r2SCAN+rVV10 run on Sb1 Se6 Y3 in Pm, #6 finished: magnetic moment = 0.00 μB/formula unit
r2SCAN+rVV10 run on As2 Ba1 Zn2 in P4/mmm, #123 finished: magnetic moment = 0.00 μB/formula unit
r2SCAN+D3(BJ) run on GdFClI in R3m (remark: another spin order may be lower) finished: magnetic moment = 7.0 μB/formula unit
PBE run on DyAu6In in Pmmn (remark: 4f moments left out) finished: magnetic moment = 0.00 μB/formula unit
PBE+U run on TlVGe2O6 in C2/c (remark: another spin order may be lower) finished: magnetic moment = 2.0 μB/formula unit
r2SCAN run on O6 Re1 Ta1 in P21, #4 finished: magnetic moment = 0.00 μB/formula unit
MS2 run on FeNiB2 in I-4m2 (remark: another spin order may be lower) finished: magnetic moment = 1.17 μB/formula unit
r2SCAN run on Ba2 O6 Ru1 Zn1 in Fm-3m, #225 finished: magnetic moment = 2.0 μB/formula unit
PBEsol run on Al2 B4 Cr1 Mn3 in Cm, #8 finished: magnetic moment = 0.37 μB/formula unit
LAK run on Fe1 Ni3 Pt4 in P4/mmm, #123 (remark: another spin order may be lower) finished: magnetic moment = 7.91 μB/formula unit
LAK run on rock-salt VN in Fm-3m (remark: in its own antiferromagnetic order) finished: magnetic moment = 0.00 μB/formula unit
r2SCAN run on Mo5O14Cl2 in Cm finished: magnetic moment = 0.00 μB/formula unit